Q: What does r²SCAN + spin-orbit coupling give for holes in the valence band of trigonal K3Na(SO4)2 (tripotassium sodium disulfate) [P-3m1] (remark: The holes are so heavy that they may hop rather than move in bands, which the calculation assumes)?
A: The highest power factor over relaxation time (300 K) is 18 ×10¹⁰ W/(m K² s), the highest power factor over relaxation time (600 K) is 18 ×10¹⁰ W/(m K² s) and the highest power factor over relaxation time (900 K) is 17 ×10¹⁰ W/(m K² s).

Q: What does r2SCAN give for Ba8Ga10O5(BO3)12 [P-1]?
A: The formation energy is -2.65 eV per atom.